Computed values

formula & space group & system & theory & remark & result \\
\hline
Sr2HfBiO6 & P21/c & - & SCAN & doubtful: it includes the strain energy of another functional's geometry & formation energy from the elements -2.81 eV atom⁻¹ \\
CsK2Ho(PO4)2 & P-3m1 & - & r²SCAN & - & crystal density 4.28 g cm⁻³; E_hull (compound itself excluded from the hull) -8 meV atom⁻¹ \\
Hf2MoRu & P4/mmm & - & r²SCAN & - & spectral position of the reflectivity minimum 430 nm; minimum reflectance of the dip 43 % \\
LiAlW2Si3N8 & P2_1/m & - & HSE06 & - & calculated min. direct gap 2.72 eV; calculated Eg (with SOC) 2.63 eV \\
intermetallic Mn2FeAl3 & P4/mmm & - & r²SCAN & - & mean atomic volume 13.3 Å3/atom \\
intermetallic Sc4FeZn & C2/c & - & r²SCAN & - & average QTAIM atomic volume of Sc 15.4 Å^3; average QTAIM atomic volume of Fe 26.8 Å^3; average QTAIM atomic volume of Zn 35.0 Å^3 \\
Pb4CuSe4Br & P3m1 & wavelength: 248 & HSE06 with independent particles & - & absorption coefficient α at λ = 248 nm from the HSE06 band structure 127.93 per μm; HSE06 high-frequency dielectric constant in the independent-particle approximation 12.12 \\
K4Na2BiP (potassium sodium bismuth phosphide) & P-6m2 & - & HSE06 & - & calculated min. direct gap 0.49 eV; calculated Eg (with SOC) 0.00 eV \\